Compound	Symmetry	Functional	Remark	Result
YMn3O5	No. 160	r²SCAN	-	conventional cell volume (hexagonal axes) 345.9 Å³; number of formula units Z 3
YAlSe2Cl2	P2/c	r²SCAN	-	volume of the conventional unit cell (12 atoms) 359.4 Å³; volume per atom 29.95 Å³
chalcopyrite BeSiN2	No. 122	PET-OMAD-S (machine-learned potential)	-	unit cell volume 133.4 Å³; number of formula units Z 4
Ba4Zn3HgAs4	P1	r2SCAN+D3(BJ)-ATM	-	volume of the conventional unit cell 344.9 Å³; number of formula units Z 1; volume per atom 28.74 Å³
MgZn2O3	R3m	r²SCAN	-	unit cell volume (hexagonal axes) 212.6 Å³; number of atoms in the cell 18
PbSn5Te6	C2/m	HSE	-	unit-cell volume (24 atoms) 780.4 Å³
NbFe2	No. 139	r2SCAN+rVV10	-	volume of the conventional unit cell 81.90 Å³; number of formula units Z 2; volume per atom 13.65 Å³
SrBiGaS4	No. 11	r2SCAN+rVV10	-	unit cell volume (Z = 2) 340.1 Å³; volume per atom 24.29 Å³
InBi	No. 194	MACE-MPA-0 (machine-learned potential)	doubtful: it relaxed to a cell whose proportions differ from the given one's by over 8%	unit cell volume 127.2 Å³; number of atoms in the cell 4
hcp Pd	P63/mmc	GGA-PBE	-	unit cell volume (2 atoms) 30.73 Å³
Hf2CH	No. 166	PET-OMat-S (machine-learned potential)	-	volume of the unit cell (hexagonal axes) 147.1 Å³; number of formula units Z 3
CoGaGe2	No. 129	r²SCAN	-	unit-cell volume (Z = 2) 126.1 Å³
Pt2BeGa	Fm-3m	GGA-PBEsol	-	conventional cell volume (16 atoms) 209.9 Å³
BaPdSn2	R-3m	GGA-PBEsol	-	cell volume V (hexagonal axes, Z = 3) 332.0 Å³
KAgF2	No. 141	r2SCAN+rVV10	-	unit cell volume (16 atoms) 261.4 Å³
cubic CsSnBr3	Pm-3m	r²SCAN	-	conventional cell volume (Z = 1) 197.8 Å³; volume per atom 39.56 Å³
YSi2	No. 63	GGA-PBEsol	-	cell volume 232.9 Å³; number of atoms in the cell 12
CuNb2CS2	No. 156	r²SCAN	-	volume of the conventional unit cell 88.08 Å³; number of formula units Z 1; volume per atom 14.68 Å³
Zn2SSe	C2	Stillinger-Weber (force field)	-	unit-cell volume 171.9 Å³; number of atoms in the cell 8
CsTa3Te3	No. 176	r2SCAN+rVV10	-	volume of the unit cell 426.7 Å³; number of atoms in the cell 14
MnTaO4	P-1	r2SCAN+U	-	conventional cell volume 132.7 Å³; number of atoms in the cell 12
CaSn2ZnO4	No. 107	PBE+D3	-	cell volume V (Z = 2) 292.0 Å³; volume per atom 18.25 Å³
Cd2SSe	No. 123	SevenNet-l3i5 (machine-learned potential)	-	conventional cell volume 89.49 Å³; number of atoms in the cell 4; volume per atom 22.37 Å³
HfTa2Si6	No. 21	GGA-PBE	-	cell volume (18 atoms) 272.2 Å³